* Al2BP2As (I-4m2), +2% uniaxial strain along [100]: PET-OMat-S (machine-learned potential) volume 18.6 Å³ per atom
* monoclinic TaAg2Br8 (P2/m): r2SCAN+rVV10 field gradient Vzz (Ag) 1.92 ×10²¹ V/m², field gradient's asymmetry (Ag) 0.30, field gradient Vzz (Ta) 19.3 ×10²¹ V/m², field gradient's asymmetry (Ta) 0.09, quadrupole coupling size (Ta) 1478 MHz, highest NQR line (Ta) 316 MHz
* Sr3P14 (P21/c), C on P's site, site 4e at 0.25 0.0 0.68: HSE06 hybrid DFT transition level above valence band (+1/0) 0.76 eV, transition level below conduction band (+1/0) 1.78 eV, transition level above valence band (0/-1) 0.77 eV, transition level below conduction band (0/-1) 1.77 eV
* kesterite Cu2ZnSnS4(100)/orthorhombic Bi2GeO5(100): r2SCAN+rVV10 shortest distance across 1.95 Å